DFT results

At the DFT (r2SCAN) level, Ba4AgAu2Bi (space group R3m) (R3m site ordering, fraction of unlike pairs = 25%) shows an E_form of -0.75 eV atom⁻¹.
According to DFT (r2SCAN), SrAg2Al2 (space group I4/mmm) has an E_form of -0.25 eV atom⁻¹.
At the r2SCAN+rVV10 level, Tl2BiNpS4 (space group P2/m) shows an E_form of -0.99 eV atom⁻¹.
According to hybrid DFT (HSE06), Hf2N2Te (space group P63/mmc) has an E_form of -1.55 eV atom⁻¹.
According to DFT (r2SCAN), a chemically disordered alloy of Fe0.233Ta0.767B (space group Cmcm) has an E_form of -0.64 eV atom⁻¹.
At the r2SCAN+rVV10 level, La4AuAsS2 (space group P2/m) shows an E_form of -1.84 eV atom⁻¹.
At the DFT (r2SCAN) level, Sr2CaNbO6 (space group P21/c) shows an E_form of -2.97 eV atom⁻¹.
At the r2SCAN+rVV10 level, GePb8C (space group R3m) shows an E_form of 0.62 eV atom⁻¹.
According to PET-OMAD-S (machine-learned potential), CdHg4Se5 (space group I-4) has an E_form of -0.27 eV atom⁻¹.
When SrCN2 (phase not stated) is measured, the formation enthalpy is -72.5 kcal/mol (298 K). According to r2SCAN+rVV10, α-SrCN2 (space group Pnma) has an E_form of -1.01 eV atom⁻¹.
According to DFT (r2SCAN), AgCu3F7 (space group P-1) has an E_form of -1.64 eV atom⁻¹.
At the r2SCAN+U level, Bi5CoFe4O15 (space group P1) shows an E_form of -1.48 eV atom⁻¹.
At the PET-OMat-S (machine-learned potential) level, SbSeBr (space group P3m1) (P3m1 site ordering, fraction of unlike pairs = 38%) (remark: doubtful: it includes the strain energy of another functional's geometry) shows an E_form of -0.49 eV atom⁻¹.
According to DFT (r2SCAN), Ti5V (space group Amm2) has an E_form of 0.04 eV atom⁻¹.
In the lab, Pt2Si (I4/mmm) shows a formation enthalpy of -213 kJ/mol, or -0.737 eV/atom (298 K). At the LAK level, Pt2Si (space group I4/mmm) shows an E_form of -0.73 eV atom⁻¹.
At the r2SCAN+U level, AcCrO4 (space group I4_1/amd) shows an E_form of -2.79 eV atom⁻¹.